Calculated properties

* barium hypophosphite (Ccce), free holes: HSE06+SOC thermoelectric power at 600 K and a carrier density of 1e+18 cm⁻³ 686 μV K⁻¹, thermoelectric power at 600 K and a carrier density of 1e+19 cm⁻³ 488 μV K⁻¹, thermoelectric power at 600 K and a carrier density of 1e+20 cm⁻³ 291 μV K⁻¹, thermoelectric power at 600 K and a carrier density of 1e+21 cm⁻³ 114 μV K⁻¹
* ZnEuSbF (P4/nmm): r²SCAN Eu-projected spin moment magnitude from a calculation with spin-orbit coupling 6.71 Bohr magnetons
* niobium iron phosphide (Nb6FeP2) (P-62m): r²SCAN net magnetization 0.00 μB/atom
* Pd4CuSn (C2/m): r²SCAN palladium 4d occupation number per atom 9.4, centroid of the occupied Pd 4d PDOS (E_F = 0) -2.78 eV, copper 3d occupation number per atom 9.8, centroid of the occupied Cu 3d PDOS (E_F = 0) -2.35 eV, tin 5s occupation number per atom 1.3, centroid of the occupied Sn 5s PDOS (E_F = 0) -8.43 eV
* tetragonal lanthanum vanadate: HSE06+BSE (remark: doubtful) lowest direct exciton binding energy 1.072 eV, excitation energy of the lowest-lying bright excitonic state 3.941 eV, refractive index n at 589 nm with electron-hole interaction 2.115
* Cd2Mg2TeSe3 (C2), Li substitutional on Mg (Li_Mg): r2SCAN+rVV10 with HSE06 band edges (remark: further charges may be stable) trap level E_t − E_v (0/1−) 0.68 eV, trap depth E_c − E_t (0/1−) 1.70 eV
* yttrium tungsten nitride (YWN3) (P2_1/m), conduction electrons: r2SCAN+SOC peak relaxation-time-normalized power factor at 300 K 3.6 ×10¹⁰ W/(m K² s), peak relaxation-time-normalized power factor at 600 K 9.4 ×10¹⁰ W/(m K² s), peak relaxation-time-normalized power factor at 900 K 15 ×10¹⁰ W/(m K² s)
* Fe-Sn compound Fe5Sn (Cmmm), lattice fixed to that of Fe5Ge: GGA-PBEsol (remark: doubtful: it relaxed to a cell whose proportions differ from the given one's by over 8%) lowest optical phonon frequency at Γ (imaginary shown as negative) 104.8 cm-1
* Ga4Al2PAs5 (P1), neutral H interstitial, 24-atom cell: WC calculated largest E_g near the Fermi energy 0.723 eV, calculated occupied-unoccupied gap 0.000 eV
* Ta-W-Ru compound Ta3W2Ru (P4/mmm): GGA-PBEsol single-crystal elastic constant C33 443.3 GPa, single-crystal elastic constant C44 88.90 GPa, Poisson's ratio (Voigt–Reuss–Hill average) 0.335, polycrystalline longitudinal elastic wave velocity v_l 4.824 km/s, S-wave velocity of the polycrystalline material 2.405 km/s, θ_D from elastic constants 317.5 K
* calcium titanium nitride (CaTiN2) (Pmmn), free holes: r2SCAN+SOC (remark: The undoped crystal's own electrons and holes change the coefficient by 10 μV/K or more up to 10¹⁸ per cm³ at 900 K, and the second set's often at heavier doping and lower temperature too. Those values hang on the gap, and on giving electrons and holes the same relaxation time. r2SCAN usually makes a gap too narrow. HSE06 gives these bands a gap of 1.84 eV) peak relaxation-time-normalized power factor at 300 K 9.4 ×10¹⁰ W/(m K² s), peak relaxation-time-normalized power factor at 600 K 27 ×10¹⁰ W/(m K² s), peak relaxation-time-normalized power factor at 900 K 57 ×10¹⁰ W/(m K² s)
* InZnPO (Pmc2_1): r²SCAN mass density 5.312 g/cc, mean NN distance 2.156 Å, length of lattice vector a 3.886 Å, b lattice parameter 6.205 Å, unit-cell parameter c 5.890 Å, mean bond length at the P site for 4-fold coordination 2.408 Å
* rubidium zirconium selenide (Rb3ZrSe3) (C2/m): r2SCAN+rVV10 mean Bader charge on rubidium atoms 0.79 e, mean Bader charge on zirconium atoms 1.61 e, mean Bader charge on selenium atoms -1.33 e
* Lu3Ga5O12 (Ia-3d), Ga on Lu's site: r2SCAN with HSE06 band edges (remark: further charges may be stable) trap level E_t − E_v (1+/0) 1.00 eV, trap depth E_c − E_t (1+/0) 4.21 eV, trap level E_t − E_v (0/2−) 4.64 eV, trap depth E_c − E_t (0/2−) 0.56 eV
* strontium cadmium fluoride (Sr2CdF6) (I4/mmm): r2SCAN+U, scaled to measurement E_em(Mn²⁺) from r²SCAN+U 2.29 eV
* monoclinic HfO2 (P21/c), In on Hf's site next to Nb on Hf's site: PBE0 trap level E_t − E_v (1+/0) 0.76 eV, trap level E_t − E_v (0/1−) 4.38 eV, trap level E_t − E_v (1−/2−) 5.20 eV